DD-RSH-CAM with spin-orbit coupling gives ordered In0.5Al0.5TeI0.5Br0.5 in P3m1, trigonal a theoretical smallest vertical gap relative to the band gap Eg, both from DD-RSH-CAM of 0.20 eV.

DD-RSH-CAM with spin-orbit coupling predicts that Cd3Ge2Te3Se2 in R3m, rhombohedral has a theoretical smallest vertical gap relative to the band gap Eg, both from DD-RSH-CAM of 0.17 eV.